Calculated properties

Formula & Space group & Case & Theory & Remark & Result \\
\hline
BaCaPd intermetallic & Pmma & - & r2SCAN+rVV10 & - & 450 nm reflectance 45 %; 550 nm reflectance 48 %; 633 nm reflectance 50 %; 650 nm reflectance 52 % \\
LaCuZn11 intermetallic & C2/m & - & DFT-r2SCAN & - & elastic tensor component C46 0.4 GPa \\
Sr3NiPt5 & P-3m1 & compare: mixture & LDA against the same mixture relaxed again & - & LDA decomposition energy (compound minus competing-phase mixture) -13 meV/atom \\
TiV2Si2 & P4/mbm & - & DFT-PBEsol & - & lowest zone-center optical phonon frequency (negative if imaginary) 120.7 cm⁻¹; basal-plane resistivity due to electron-phonon scattering at 300 K 44.44 μΩ-cm; ρph(300 K) along c 29.93 μΩ-cm; electron-phonon coupling constant λ 0.202; mean free path of electrons at 300 K 7.527 nm \\
Tl2POF5 & I4mm & - & DFT-r2SCAN & - & r2SCAN gap without SOC 3.82 eV \\
cubic Al (100) grown on tetragonal Ca4As2O (001) & - & - & r2SCAN+rVV10 & this method failed a lab check: work of separation & work of separation 0.837 J m⁻² \\
La2PtCuAs2O2 & P-4m2 & - & DFT-r2SCAN & - & wavelength of the reflectance dip 680 nm; reflectivity at the dip 13 % \\
RuPt7 intermetallic & Fm-3m & - & DFT-HSE06 & - & calculated VBM–CBM gap 0.00 eV \\
YHfPt4Ga2 intermetallic & P-6m2 & - & DFT-r2SCAN & - & elastic tensor component C11 254 GPa; elastic tensor component C12 154 GPa; elastic tensor component C13 106 GPa; elastic tensor component C33 232 GPa; elastic tensor component C44 53.6 GPa \\
melt-quenched amorphous As9S6Si14Te71 & - & - & r2SCAN+rVV10 & a learned potential made the glass; its conductivities tend to be high & κ_min (Cahill-Pohl, 300 K) 0.24 W/(m·K); Cahill–Pohl κ_min in the high-temperature limit 0.24 W/(m·K); compressional wave velocity 2.19 km s⁻¹; transverse sound velocity 1.21 km s⁻¹ \\
YNi(SO4)(OH)3 & Pnma & - & r2SCAN+U & - & elastic tensor component C11 154 GPa; elastic tensor component C12 56.4 GPa; elastic tensor component C13 57.6 GPa; elastic tensor component C22 122 GPa; elastic tensor component C23 48.1 GPa; elastic tensor component C33 138 GPa \\
hexagonal Hf3Al3C5 (0001)/monoclinic Y2SiO5 (20-1) interface & - & - & r2SCAN+rVV10 with HSE06 band edges & this method failed a lab check: a barrier's change between two metals on one substrate & Schottky barrier height for electrons 1.66 eV; Schottky barrier height for holes 4.90 eV \\
PtAg2Zn intermetallic & P4/mmm & - & DFT-r2SCAN & - & shortest Ag–Ag bond length 2.75 Å; closest Pt–Zn contact distance 2.75 Å \\
tetragonal PaAs2 (001) grown on monoclinic Al2O3 (100) & - & - & r2SCAN+rVV10 & this method failed a lab check: work of separation & work of separation 0.37 J m⁻² \\
melt-quenched amorphous Nb2O5-SiO2-GeO2 (29.8 mol% GeO2 and 24.2 mol% Nb2O5, balance SiO2) & - & - & r2SCAN+rVV10 & a learned potential made the glass; the cells have voids & κ_min (Cahill-Pohl, 300 K) 0.79 W/(m·K); Cahill–Pohl κ_min in the high-temperature limit 0.85 W/(m·K); compressional wave velocity 4.45 km s⁻¹; transverse sound velocity 2.60 km s⁻¹ \\
indium aluminum telluride InAl3Te4 & P63mc & - & HSE06 + spin-orbit coupling & - & intrinsic σ/τ along the a axis at 600 K 3e-05 ×10¹⁸ per Ω m s; intrinsic σ/τ along the a axis at 900 K 0.0035 ×10¹⁸ per Ω m s \\